Calculated properties

At the r2SCAN+rVV10 level, In1 O1 Sc3 (space group Pm-3m, no. 221) shows a cell volume V (5 atoms) of 86.35 Å³. According to r2SCAN+D3(BJ), C26H16Se2 (space group P21/c, no. 14) has a volume of the conventional unit cell (88 atoms) of 909.2 Å³. According to DFT-HSE06, Al3 Cu2 (space group P-3m1, no. 164) has a conventional cell volume of 73.92 Å³ and a number of formula units Z of 1. According to r2SCAN+U, Co1 O11 P4 (space group P21/c, no. 14) has a conventional cell volume of 839.0 Å³ and a number of formula units Z of 4.